Computed values

| compound | space group | case | functional | remark | magnetization M [Bohr magnetons per atom] |
|---|---|---|---|---|---|
| O4 Re1 Ru1 | P$\bar{4}$2$_{1}$m, tetragonal | - | r²SCAN | - | 0.00 |
| Ir1 O12 Sc6 | R$\bar{3}$, rhombohedral | - | r²SCAN | - | 0.00 |
| Ag1 Fe2 In3 | P4/mmm, tetragonal | - | optPBE-vdW | - | 0.73 |
| Al1 Co4 Nb1 | F$\bar{4}$3m, cubic | - | LDA (VWN) | - | 0.00 |
| CuHg(SeO3)2 | P21/c | - | MS2 | in its own antiferromagnetic order | 0.00 |
| LaNi2Al3 | P6/mmm | - | r²SCAN | - | 0.00 |
| Ce1 Ge1 Ir1 | Pnma, orthorhombic | - | r²SCAN | - | 0.29 |
| Ag3FePd3O8 | C2/m | - | r2SCAN+U | - | 0.00 |
| Ir1 Sb1 Se4 | C2/m, monoclinic | - | r2SCAN+rVV10 | - | 0.00 |
| K3 La2 Pa1 Se6 | C2/m, monoclinic | - | r2SCAN+rVV10 | - | 0.00 |
| Al8 Fe1 Y2 | P4/mmm, tetragonal | - | r²SCAN | - | 0.00 |
| Ca1 Ge2 Ir1 Mn1 | I$\bar{4}$m2, tetragonal | - | HISS | - | 0.70 |
| ordered VTa$_{0.5}$Nb$_{0.5}$O$_{4}$ | Immm, orthorhombic | - | r²SCAN | - | 0.33 |
| In2Cr3F8 | P-1 | - | r2SCAN+U+rVV10 | - | 0.00 |
| MgFeF6 | P-1 | - | r2SCAN+U | - | 0.00 |
| La4Ag2S | C2/m | - | r²SCAN | - | 0.05 |
| Fe7Al | I4/mmm | - | PBEsol | - | 1.75 |
| CuCoP2O7 | C2 | - | PBEsol+SOC | - | 0.36 |
| chalcopyrite MgGeP$_{2}$ | - | - | r²SCAN | - | 0.00 |
| Cs9 Fe2 Se7 | P2$_{1}$3, cubic | - | r2SCAN+rVV10 | - | 0.00 |
| Pd5Ni | P4/mmm | - | LDA | - | 0.33 |
| OsHBr2Cl4 | C2/m | - | LDA | - | 0.37 |
| Fe1 Hf3 Rh2 | P4/mmm, tetragonal | +2.4% equibiaxial strain in (001) | PBEsol | - | 0.12 |
| Ba2 Sc2 Te5 | Cmcm, orthorhombic | - | r²SCAN | - | 0.00 |
| Ag2 O6 Pa1 Sb1 | R3, rhombohedral | - | r²SCAN | - | 0.00 |
| HgThMoSe6 | P1 | - | r2SCAN+rVV10 | - | 0.00 |
| K3MnO4 | P213 | - | r2SCAN+U | - | 0.25 |
| ZrV3O9 | Cc | - | r2SCAN+U | - | 0.08 |
| Br5 Mn1 Pb1 Tl1 | C2/c, monoclinic | - | r2SCAN+U+rVV10 | - | 0.00 |
| Cu1 Gd3 O6 | P$\bar{1}$, triclinic | - | r²SCAN | - | 0.00 |
| Ba1 S3 Ti1 | Cc, monoclinic | - | r2SCANh | - | 0.00 |
| RuOs3B4 | P-6m2 | - | HSE06 | - | 0.00 |